Within r²SCAN+U, CuVF4 (Cmmm) is found to have a conventional cell volume (12 atoms) of 146.8 Å³.
Within PET-MAD-S 1.6 (machine-learned potential), Zr8C4N (R-3m) is found to have a conventional cell volume (hexagonal axes) of 625.7 Å³ and a number of formula units Z of 3.
Pb2CdZnO2S2 (P3m1) was studied in r²SCAN+rVV10, where its conventional cell volume equals 161.8 Å³ and its number of formula units Z equals 1.
CsF5 (P6_3/mmc) was studied in r2SCAN, where its conventional cell volume equals 235.6 Å³ and its number of formula units Z equals 2.
Within PET-OMat-S (machine-learned potential), Ti2TaNbW4 (P2/m) is found to have a conventional cell volume of 133.3 Å³ and a number of atoms in the cell of 8.
SrBiO2Cl (Cmcm) was studied in r2SCAN, where its conventional cell volume (Z = 4) equals 401.0 Å³.
Mn2CoZn (Pm-3m) was studied in r2SCAN, where its conventional cell volume (16 atoms) equals 208.5 Å³.
Within r²SCAN+U+rVV10, KCaFeCl5 (C2/c) is found to have a conventional cell volume (Z = 4) of 909.1 Å³.
Within r2SCAN, Ba(SCN)2 (C2/c) is found to have a conventional cell volume of 606.5 Å³ and a number of formula units Z of 4.
Within SCAN+rVV10, AuCu (R-3m) is found to have a conventional cell volume (hexagonal axes) of 86.31 Å³ and a number of atoms in the cell of 6.
Within r²SCAN0, Rb3ReO5 (P2_1/c) is found to have a conventional cell volume of 743.4 Å³ and a number of atoms in the cell of 36.
Ba3Bi2O6 (P-1) was studied in r2SCAN, where its conventional cell volume equals 693.0 Å³ and its number of atoms in the cell equals 33.
In3Ga2P2As3 (R3m) was studied in SevenNet-0 (machine-learned potential), where its conventional cell volume (hexagonal axes) equals 777.9 Å³, its number of formula units Z equals 3 and its volume per atom equals 25.93 Å³.
perovskite YTiO3 was studied in PBE, where its conventional cell volume (20 atoms) equals 233.5 Å³ and its volume per atom equals 11.67 Å³.
LaSeF (P6_3mc) was studied in PBEsol, where its conventional cell volume (6 atoms) equals 143.7 Å³.
SrAu2SiSSe3 (P1) was studied in AM05, where its conventional cell volume (Z = 1) equals 203.7 Å³ and its volume per atom equals 25.46 Å³.
K2CdSn (Cmcm) was studied in SevenNet-0 (machine-learned potential), where its conventional cell volume equals 618.1 Å³, its number of atoms in the cell equals 16 and its volume per atom equals 38.63 Å³.
Within r2SCAN, Mg2Sb2O7 (P-1) is found to have a conventional cell volume of 247.9 Å³, a number of atoms in the cell of 22 and a volume per atom of 11.27 Å³.
BaAlSiH (P3m1) was studied in HSE06, where its conventional cell volume equals 83.88 Å³ and its number of formula units Z equals 1.
Within PBE+U, Ni3ZnMn4O12 (R-3) is found to have a conventional cell volume (hexagonal axes) of 580.2 Å³, a number of atoms in the cell of 60 and a volume per atom of 9.670 Å³.
Within r2SCAN, CdHfF6 (P4/mmm) is found to have a conventional cell volume (Z = 1) of 155.9 Å³ and a volume per atom of 19.49 Å³.
NaScMnCl6 (P312) was studied in r²SCAN+rVV10, where its conventional cell volume equals 214.3 Å³ and its number of formula units Z equals 1.
CaZrIr (P4/nmm) was studied in r2SCAN, where its conventional cell volume (6 atoms) equals 148.1 Å³ and its volume per atom equals 24.69 Å³.
Within PBE, ScAlZnO4 (R3m) is found to have a conventional cell volume (hexagonal axes) of 233.9 Å³ and a number of atoms in the cell of 21.
InGeSe3 (R-3) was studied in r²SCAN+rVV10, where its conventional cell volume (hexagonal axes) equals 765.6 Å³ and its number of atoms in the cell equals 30.
K2GaBC2 (C2/m) was studied in SG4, where its conventional cell volume equals 345.3 Å³ and its number of formula units Z equals 4.
Within r²SCAN+U, ScWMoO6 (P-31c) is found to have a conventional cell volume of 209.7 Å³, a number of formula units Z of 2 and a volume per atom of 11.65 Å³.
Within r2SCAN, Na16PdO7 (Fm-3m) is found to have a conventional cell volume of 1455 Å³ and a number of atoms in the cell of 96.
ScB3C3 (P6322) was studied in r²SCAN+rVV10, where its conventional cell volume equals 143.2 Å³, its number of atoms in the cell equals 14 and its volume per atom equals 10.23 Å³.
Within MS-PBEl, Mg3RhAg2 (P4/mmm) is found to have a conventional cell volume of 102.4 Å³ and a number of formula units Z of 1.
Within r2SCAN, Sr3Pt4Si2 (C2/m) is found to have a conventional cell volume (Z = 2) of 407.7 Å³.
Ga2Al4N5As (Cm) was studied in HSE06, where its conventional cell volume equals 295.0 Å³ and its number of atoms in the cell equals 24.